r2SCAN predicts that Ti8Si2C3N3 in P-3m1 has a Ti 3d partial density of states at the Fermi level per eV per Ti atom of 0.49, a Si 3p partial density of states at the Fermi level per eV per Si atom of 0.16, a C 2p partial density of states at the Fermi level per eV per C atom of 0.046 and a N 2p partial density of states at the Fermi level per eV per N atom of 0.097.